With DFT (r2SCAN), we obtain for Hg_{In} (14-fold site) in LaY2In3 [P4/mmm, No. 123] (1 of 12 replaced) a density of states within about 0.4 eV of the Fermi level of 0.582 states/eV per atom. Calculations on In_{Pt}^{0} in Rh2PtIn [I4/mmm, No. 139] (32 atoms per supercell) with vdW-DF-cx yield a density of states within about 0.4 eV of the Fermi level of 0.986 states/eV per atom. With WC, we obtain for Ca3NbO4 [P2/c, No. 13] (in the unit cell of Ca3VO4) a density of states within about 0.4 eV of the Fermi level of 0.204 states/eV per atom. Calculations on Pb_{Ag} in AgAu2InSb2 [P-4m2, No. 115] (1 of 4 replaced) with HSEsol yield a density of states within about 0.4 eV of the Fermi level of 0.303 states/eV per atom. Calculations on La5YAu4Cd2 [I4mm] with AM05 yield a density of states within about 0.4 eV of the Fermi level of 0.964 states/eV per atom. With HISS+SOC, we obtain for TiTa2Nb2C4 [Cm, No. 8] a density of states within about 0.4 eV of the Fermi level of 0.261 states/eV per atom. Calculations on Ru3AsP [P3m1, No. 156] (superlattice period 1 + 1) with DFT-PBEsol yield a density of states within about 0.4 eV of the Fermi level of 0.665 states/eV per atom. With AM05, we obtain for Mg2GaGe [C2, No. 5] a density of states within about 0.4 eV of the Fermi level of 0.234 states/eV per atom. With LAK, we obtain for GePb6C6Sn [R3m] a density of states within about 0.4 eV of the Fermi level of 0.249 states/eV per atom. With DFT (r2SCAN), we obtain for Pd5PtSn8 [P2/m, No. 10] (under +3.6% shear between [001] and [010]) a density of states within about 0.4 eV of the Fermi level of 0.339 states/eV per atom, an energy relative to the unstrained cell of 3.489 meV/atom and a shear stress of 1.473 GPa. With DFT (r2SCAN), we obtain for V_{C}^{0} in Y2PtNiC [P4/mmm, No. 123] (30 atoms per supercell) a density of states within about 0.4 eV of the Fermi level of 0.515 states/eV per atom. With DFT (r2SCAN), we obtain for CdPtGe [Pnma] a density of states within about 0.4 eV of the Fermi level of 0.309 states/eV per atom. Calculations on HfWN2 [P-6] (-1.6% biaxial strain in the (10-10) plane) with DFT (LDA) yield a density of states within about 0.4 eV of the Fermi level of 0.148 states/eV per atom, an energy relative to the unstrained cell of 11.53 meV/atom and a mean in-plane stress, positive in tension of -10.58 GPa. Calculations on Sn_{Au}^{0} in Pd2AuSn4 [R-3m, No. 166] (28 atoms per supercell) with OFR2 yield a density of states within about 0.4 eV of the Fermi level of 0.355 states/eV per atom. With hybrid DFT (HSE06), we obtain for a neutral Ge-on-V antisite in V6WGe [Pm-3] (32-atom cell) a density of states within about 0.4 eV of the Fermi level of 0.620 states/eV per atom. With DFT (r2SCAN), we obtain for CaPtP [P213] (remark: doubtful: the average over energy may be far from the value at the Fermi level itself, and can even change the other way) a density of states within about 0.4 eV of the Fermi level of 0.308 states/eV per atom.